MACE-MPA-0 (machine-learned potential) predicts that ordered Cs<sub>0.25</sub>Rb<sub>0.75</sub>Cl (No. 229) has a cell volume of 534.4 Å³ and a number of atoms in the cell of 16. PBEsol+D3 predicts that zinc carbide (Zn<sub>2</sub>C) (No. 225) has a cell volume V (Z = 4) of 133.2 Å³ and a volume per atom of 11.10 Å³. PET-OMat-S (machine-learned potential) predicts that monoclinic GaAlO<sub>3</sub> (No. 12) has a cell volume of 208.2 Å³, a number of formula units Z of 4 and a volume per atom of 10.41 Å³. r2SCAN gives radium europium niobium oxide (Ra<sub>3</sub>EuNb<sub>2</sub>O<sub>9</sub>) (No. 164) a cell volume of 236.0 Å³, a number of formula units Z of 1 and a volume per atom of 15.73 Å³. r2SCAN+rVV10 predicts that Ta<sub>2</sub>TiCN<sub>2</sub> (No. 40) has a unit cell volume of 269.4 Å³ and a number of atoms in the cell of 24. WC predicts that MgZnGeSe<sub>2</sub>S<sub>2</sub> (No. 5) has a unit cell volume of 317.4 Å³ and a number of atoms in the cell of 14. LDA predicts that Sn<sub>2</sub>SeTe (No. 166) has a volume of the conventional unit cell (hexagonal axes) of 341.1 Å³ and a number of formula units Z of 3. r2SCAN gives zirconium tantalum oxide (ZrTa<sub>2</sub>O<sub>7</sub>) (No. 15) a unit cell volume (Z = 4) of 491.6 Å³.